[DFT (PBEsol)] RuCuAl6 (P2/m, #10): electronic DOS in a window of about ±0.4 eV centered on the Fermi energy = 0.423 states/eV per atom
[hybrid DFT (HSE06)] Rb2U3SnS8 (R3m, #160): calculated energy band gap = 2.15 eV
[DFT (PBEsol)] Fr2TaCl6 (Fm-3m): ν (Hill average) = 0.284, longitudinal sound speed in the polycrystalline material = 1.922 km s⁻¹, polycrystalline shear wave velocity = 1.055 km s⁻¹, Debye temperature Θ_D from the average sound velocity = 111.4 K
[hybrid DFT (HSE06)] CaSn2O5 (Pbam): formation energy from the elements = -2.04 eV per atom
[DFT (r2SCAN)] V2WRu3 (P4/mmm): minimum V–Ru interatomic distance = 2.51 angstrom, minimum W–Ru interatomic distance = 2.81 angstrom
[DFT (r2SCAN)] Zr2AlSn3 (Amm2, #38): single-crystal elastic constant C44 = 67.6 GPa, single-crystal elastic constant C55 = 68.5 GPa, single-crystal elastic constant C66 = 101 GPa
[r2SCAN and r2SCAN+rVV10] GaAlSb2 (I-42d, #122) (remark: signs depend on the cell's orientation): ionic Pockels coefficient r63 = 0.67 pm/V, ionic Pockels coefficient r41 = 0.73 pm/V
[r2SCAN+rVV10] Ga4BiSb2Te (I-42m, #121): DOS at E_F with SOC = 0.36 per eV per atom
[DFT (r2SCAN)] LaNi5Ge2 (Immm, #71) (remark: metallic, and in good metals electrons carry most of the heat): B/G = 2.79, longitudinal sound velocity = 5.05 km s⁻¹, transverse sound velocity = 2.49 km s⁻¹, mean sound velocity v_m = 2.79 km s⁻¹, Debye temperature T_D = 341 K, amorphous limit of the lattice thermal conductivity = 0.94 W/mK
[r2SCAN + spin-orbit coupling] YbMgSn (P-62m, #189), n-type conduction (remark: The undoped crystal's own electrons and holes change the coefficient by 10 μV/K or more up to 10²⁰ per cm³ at 300 K, up to 10²¹ at 600 K and up to 10²¹ at 900 K, and the second set's often at heavier doping and lower temperature too. Those values hang on the overlap, and on giving electrons and holes the same relaxation time. r2SCAN can close a real gap): S (600 K, doping 1e+18 cm⁻³) = -114 μV K⁻¹, S (600 K, doping 1e+19 cm⁻³) = -114 μV K⁻¹, S (600 K, doping 1e+20 cm⁻³) = -112 μV K⁻¹, S (600 K, doping 1e+21 cm⁻³) = -96 μV K⁻¹
[r2SCAN+rVV10] Ba2LaIn2Sb4 (C2/m): DOS at E_F with SOC = 0.38 per eV per atom
[hybrid DFT (HSE06)] AgCd2IO6 (R3, #146): calculated E_g^dir = 1.54 eV, calculated E_g (with SOC) = 1.41 eV, calculated smallest direct gap including spin–orbit coupling (SOC) = 1.48 eV
[r2SCAN + spin-orbit coupling] YPdAs (Pnma) (remark: The undoped crystal's own electrons and holes change the coefficient by 10 μV/K or more up to 10¹⁹ per cm³ at 300 K, up to 10²⁰ at 600 K and up to 10²⁰ at 900 K, and the second set's often at heavier doping and lower temperature too. Those values, of which some even have their sign reversed, hang on the gap, and on giving electrons and holes the same relaxation time. r2SCAN can close a real gap. HSE06 gives these bands a gap of 0.02 eV): undoped c-axis Seebeck coefficient at 300 K = -51 μV K⁻¹, undoped c-axis Seebeck coefficient at 600 K = -61 μV K⁻¹, undoped c-axis Seebeck coefficient at 900 K = -65 μV K⁻¹
[r2SCAN with HSE06 band edges] monoclinic strontium metaniobate, Cl dopant on an O site, atomic position 4e: 0.25, 0.14, 0.37 (remark: further charges may be stable): zero-phonon line (ZPL) for hole capture at q = 0 = 4.09 eV, relaxation energy E_rel (hole capture, initial charge 0) = 0.54 eV, average phonon energy ⟨ħω⟩ for hole trapping at a defect of charge 0 = 79 meV, lower limit of the Huang-Rhys parameter for hole capture at q = 0 = 6.8, classical activation barrier to radiationless hole capture at a centre of charge 0 = 5.86 eV, emission peak energy for radiative hole capture in charge state 0 = 3.55 eV
[rev-vdW-DF2] Al3Mo2Cu (P4/mmm), on the lattice of Ti3Mo2Cu: electronic DOS in a window of about ±0.2 eV centered on the Fermi energy = 0.872 states/eV per atom
[DFT (r2SCAN)] MnCu4Zn3 (R-3m, #166): Mn-3d N(E_F) per eV per Mn atom = 0.62, Cu-3d N(E_F) per eV per Cu atom = 0.084, Zn-3d N(E_F) per eV per Zn atom = 0.009
[r2SCAN with HSE06 band edges] scandium(III) fluoride (Pm-3m, #221), Zn dopant on a Sc site, Δμ at the growth limit of lowest defect ΔH_f: formation energy for E_F in the middle of the band gap = -0.39 eV
[r2SCAN+rVV10] InGaS3 (P3c1, #158): barrier height for layer gliding = 0.46 meV/Å²
[DFT (r2SCAN)] CsErP4O12 (P21/c) (remark: 4f levels left out): calculated energy band gap = 6.51 eV
[r2SCAN+U] Pu4PI5 (C2/m, #12): net spin moment = 0.00 μB/atom
[r2SCAN + spin-orbit coupling] ZnO (P63mc), electrons: S (300 K, doping 1e+18 cm⁻³) = -276 μV K⁻¹, S (300 K, doping 1e+19 cm⁻³) = -106 μV K⁻¹
[DFT (LDA)] HfAuGa (F-43m, #216): lowest q = 0 optical phonon frequency ν_opt (minus sign if imaginary) = 163.5 cm^-1
[DFT (PBEsol)] Na2Li4AcScP4 (C2/m) (remark: doubtful): effective mass of electrons = 0.47 m₀
[DFT (r2SCAN)] NiPt2Cu4 (P1): Cu–Cu nearest-neighbor distance = 2.50 angstrom, minimum Ni–Pt interatomic distance = 2.53 angstrom, minimum Pt–Cu interatomic distance = 2.54 angstrom
[hybrid DFT (HSE06)] VNiSi (P-62m, #189) (remark: not the ground state): electronic DOS in a window of about ±0.2 eV centered on the Fermi energy = 0.237 states/eV per atom, spin polarisation near the Fermi level = -42.95 %, VRH shear modulus G = 120.7 GPa, Hill-averaged Young's modulus = 298.9 GPa, largest local spin magnetic moment μ_spin = 1.526 μ_B, energy relative to the Pnma phase = -69.53 meV per atom
[r2SCAN+rVV10] SnGaInZnOx glass (Sn:Ga:In:Zn = 42:29:15:14) (remark: a learned potential made the glass; this method failed its lab check; its conductivities tend to be low): AF thermal conductivity at 600 K = 0.957 W/mK
[r2SCAN+rVV10 with HSE06 band edges] rhombohedral NaErS2(10-11) on orthorhombic molybdenum trioxide (100) (remark: 4f levels left out): VBO (NaErS2 − MoO3) = 2.64 eV, CBO (NaErS2 − MoO3) = 2.58 eV
[DFT (r2SCAN)] GaNb3(PO4)6 (R3, #146): energy above hull (E_hull) = 0.0 meV per atom, energy of cohesion = 5.81 eV per atom, mass per unit volume = 3.21 g/cm^3
[DFT (r2SCAN)] Cu3Zn(P2O7)2 (P21/c, #14): single-crystal elastic constant C44 = 48.6 GPa, single-crystal elastic constant C55 = 59.2 GPa, single-crystal elastic constant C66 = 35.4 GPa, single-crystal elastic constant C15 = -35.9 GPa, single-crystal elastic constant C25 = -4.5 GPa, single-crystal elastic constant C35 = -28.1 GPa
[PET-MAD-S 1.6 (machine-learned potential)] Sr2RuRhSi2 (P-4m2, #115): elastic stiffness constant C44 = 32.10 GPa, ν (Hill average) = 0.174, longitudinal sound speed in the polycrystalline material = 4.570 km s⁻¹, polycrystalline shear wave velocity = 2.870 km s⁻¹, Debye temperature Θ_D from the average sound velocity = 330.7 K
[r2SCAN + spin-orbit coupling] Ti3VTe8 (R-3m): magnetocrystalline anisotropy constant = -0.33 MJ/m³, magneto-crystalline anisotropy energy E_MCA = -0.70 meV per magnetic atom, μ₀M_spin = 0.06 T
[DFT (r2SCAN)] Ag3ZnAl2 (Pmmn, #59): average Bader volume of Ag = 19.1 Å^3, average Bader volume of Zn = 14.7 Å^3, average Bader volume of Al = 12.2 Å^3